| formula | space group | case | theory | bulk modulus [GPa] |
|---|---|---|---|---|
| LaSc2Mg | P4mm | - | DFT-r2SCAN | 43 |
| HgTa$_{2}$Hf$_{2}$Si | F222 | - | DFT-r2SCAN | 171 |
| cobalt(III) phosphate | Pna2$_{1}$ | - | r²SCAN+U | 5 |
| Ta$_{4}$Sc$_{2}$LuYO$_{16}$ | C2 | - | MACE-MPA-0 (machine-learned potential) | 159 |
| AuTa$_{3}$C$_{2}$ | P6$_{3}$/mmc | - | DFT-r2SCAN | 253 |
| ZrNbMo2Cr4C4 | I4mm | - | DFT-HSE06 | 285 |
| SnPtTb | Pnma | - | DFT-r2SCAN | 119 |
| PtBa$_{2}$ | R$\bar{3}$m | - | r²SCAN+rVV10 | 16 |
| Fe$_{2}$O$_{5}$P | C2/c | - | r²SCAN+U | 166 |
| PbRhTiLi | F$\bar{4}$3m | in the unit cell of LiZrRhPb | DFT-PBEsol | 88 |
| Ni$_{2}$Ge$_{3}$O$_{8}$ | C2/m | - | r²SCAN+U | 169 |
| CuNiP | P4/nmm | - | PET-OMat-S (machine-learned potential) | 150 |